compound  space group  case  measured  theory  result
Ag2FeO2  P-3m1, #164  -  -  DFT (r2SCAN)  density ρ 7.55 g/cm^3; formation energy ΔE_cp relative to the most competing phases 26 meV atom⁻¹; cohesive energy E_c 4.09 eV/atom; DOS at E_F 0.25 per eV per atom
Pb2Fe2O5  I-4m2, #119  -  Pb2Fe2O5 (tetragonal): density = 8180 kg/m³  PBE+U  density ρ 6.48 g/cm^3
Zn3CdS4  P-43m, #215  -  -  DFT-PBEsol  density ρ 4.415 g/cm^3; average nearest-neighbor distance ⟨d_NN⟩ 2.354 Å; a-axis lattice constant 5.477 Å; average distance from Zn to its 4 nearest neighbors 2.335 Å; average distance from Cd to its 4 nearest neighbors 2.491 Å
CuAl2Ge2As5  Imm2, #44  -  -  DFT (r2SCAN)  density ρ 4.73 g/cm^3; formation energy ΔE_cp relative to the most competing phases 28 meV atom⁻¹; cohesive energy E_c 3.58 eV/atom; DOS at E_F 0.06 per eV per atom
Th2Au  I4/mcm, #140  -  -  DFT (r2SCAN)  density ρ 13.08 g/cm^3; formation energy ΔE_cp relative to the most competing phases -15 meV atom⁻¹; cohesive energy E_c 5.56 eV/atom; DOS at E_F 1.14 per eV per atom
Cs2Bi2MnS5  Pnma  -  -  r2SCAN+rVV10  density ρ 5.01 g/cm^3; formation energy ΔE_cp relative to the most competing phases 1 meV atom⁻¹; cohesive energy E_c 3.54 eV/atom
Tc2FeBe3  P63/mmc, #194  -  -  DFT (r2SCAN)  density ρ 7.50 g/cm^3; cohesive energy E_c 5.03 eV/atom; DOS at E_F 0.45 per eV per atom
PdPt2B2  P63/mmc, #194  -  -  DFT (r2SCAN)  density ρ 13.97 g/cm^3; cohesive energy E_c 5.78 eV/atom; DOS at E_F 0.21 per eV per atom
wurtzite-stannite Cu2MnGeSe4  -  -  density = 5.27 g/cm³ (orthorhombic, experimental density)  DFT (r2SCAN)  density ρ 5.30 g/cm^3; formation energy ΔE_cp relative to the most competing phases 12 meV atom⁻¹; cohesive energy E_c 3.58 eV/atom
Ta9B3As5Te2  P3m1, #156  -  -  r2SCAN+rVV10  density ρ 11.83 g/cm^3; formation energy ΔE_cp relative to the most competing phases 23 meV atom⁻¹; cohesive energy E_c 6.69 eV/atom; DOS at E_F 0.26 per eV per atom
Ru2TiSi  Fm-3m, #225  -  -  DFT (r2SCAN)  density ρ 8.72 g/cm^3; cohesive energy E_c 6.45 eV/atom
Li3Al2  R-3m, #166  -  -  DFT (r2SCAN)  density ρ 1.53 g/cm^3; formation energy ΔE_cp relative to the most competing phases -8 meV atom⁻¹; cohesive energy E_c 2.58 eV/atom; DOS at E_F 0.19 per eV per atom
β-VO(SO4)  Pnma  -  VO(SO4) (α, P4/n): density = 3.36 g/cm³ (powder, X-ray density)  r2SCAN+U  density ρ 3.29 g/cm^3; formation energy ΔE_cp relative to the most competing phases -22 meV atom⁻¹
SrCrF4  P4/mmm, #123  -  SrCrF4 (I-4c2): density = 4.07 g/cm³ (X-ray density, X-ray diffraction)  r2SCAN+U  density ρ 3.69 g/cm^3; formation energy ΔE_cp relative to the most competing phases 85 meV atom⁻¹
PbGeF8  I41/amd, #141  -  -  DFT (r2SCAN)  density ρ 5.51 g/cm^3; formation energy ΔE_cp relative to the most competing phases 8 meV atom⁻¹; cohesive energy E_c 3.66 eV/atom
Tm3Cu4Si4  Immm, #71  -  -  DFT (r2SCAN)  density ρ 7.90 g/cm^3; formation energy ΔE_cp relative to the most competing phases 14 meV atom⁻¹; DOS at E_F 0.40 per eV per atom
RbTlCl2  Fm-3m  -  -  r2SCAN+rVV10  density ρ 5.30 g/cm^3; formation energy ΔE_cp relative to the most competing phases 5 meV atom⁻¹; cohesive energy E_c 3.20 eV/atom
Rh2CuSi  Pnma, #62  -  -  DFT (r2SCAN)  density ρ 9.43 g/cm^3; formation energy ΔE_cp relative to the most competing phases 99 meV atom⁻¹; cohesive energy E_c 5.34 eV/atom; DOS at E_F 0.69 per eV per atom
wulfenite (lead molybdenum oxide)  I41/a, #88  -  density = 6.92 g/cm³ (wulfenite, 298 K)  DFT (r2SCAN)  density ρ 6.78 g/cm^3; formation energy ΔE_cp relative to the most competing phases -88 meV atom⁻¹; cohesive energy E_c 5.26 eV/atom
Ta2O3I4  C2/m  -  -  r2SCAN+rVV10  density ρ 6.19 g/cm^3; formation energy ΔE_cp relative to the most competing phases 32 meV atom⁻¹; cohesive energy E_c 5.18 eV/atom
CaMgPb2  P4/mmm, #123  -  -  DFT-PBEsol  density ρ 7.44 g/cm^3; DOS at E_F 0.40 per eV per atom
Nd2SbO2  I4/mmm  -  -  DFT (r2SCAN)  density ρ 6.72 g/cm^3; formation energy ΔE_cp relative to the most competing phases -36 meV atom⁻¹; DOS at E_F 0.14 per eV per atom
OsPTe  P21/c, #14  -  -  DFT (r2SCAN)  density ρ 10.25 g/cm^3; formation energy ΔE_cp relative to the most competing phases -54 meV atom⁻¹; cohesive energy E_c 5.02 eV/atom
UAsS  P4/nmm, #129  -  density = 9.326 g/cm³ (PbFCl type, X-ray diffraction)  DFT (r2SCAN)  density ρ 8.91 g/cm^3; formation energy ΔE_cp relative to the most competing phases -113 meV atom⁻¹; cohesive energy E_c 5.25 eV/atom; DOS at E_F 0.53 per eV per atom
CuGaBr4  P-42c  -  -  r2SCAN+rVV10  density ρ 4.49 g/cm^3; formation energy ΔE_cp relative to the most competing phases -27 meV atom⁻¹; cohesive energy E_c 2.94 eV/atom
Li2Nb8Rh7Pt2  I4/mmm, #139  -  -  r2SCAN+rVV10  density ρ 10.66 g/cm^3; formation energy ΔE_cp relative to the most competing phases 37 meV atom⁻¹; cohesive energy E_c 6.29 eV/atom; DOS at E_F 0.72 per eV per atom
Ge2H2O3  R-3, #148  -  -  r2SCAN+D4  density ρ 3.34 g/cm^3; formation energy ΔE_cp relative to the most competing phases 161 meV atom⁻¹
Tl3(BF4)F2  P-421m, #113  -  -  DFT (r2SCAN)  density ρ 6.20 g/cm^3; cohesive energy E_c 4.11 eV/atom
strontium bismuth tantalum oxide  I4/mmm, #139  -  SrBi2Ta2O9 (orthorhombic layered perovskite, Cmc21): density = 8.785 g/cm³ (theoretical density from lattice constants)  DFT (r2SCAN)  density ρ 8.93 g/cm^3; formation energy ΔE_cp relative to the most competing phases 21 meV atom⁻¹; cohesive energy E_c 6.00 eV/atom
Na2O  Fm-3m  -1% uniaxial strain along [001]  unstrained Na2O (fluorite, Fm-3m): density = 2.39 g/cm³ (X-ray)  DFT-PBEsol  density ρ 2.438 g/cm^3; average nearest-neighbor distance ⟨d_NN⟩ 2.393 Å; shortest center-to-vertex distance in the Na coordination polyhedron 2.393 Å; longest Na bond length in the first coordination shell 2.393 Å; mean transverse strain ε_trans 0.157 %
ScV2B6  R-3m, #166  -  -  DFT (r2SCAN)  density ρ 4.65 g/cm^3; cohesive energy E_c 6.43 eV/atom; DOS at E_F 0.30 per eV per atom
ThUS3  Pnma, #62  -  -  DFT-PBE  density ρ 8.36 g/cm^3; formation energy ΔE_cp relative to the most competing phases 51 meV atom⁻¹; cohesive energy E_c 6.06 eV/atom; DOS at E_F 1.03 per eV per atom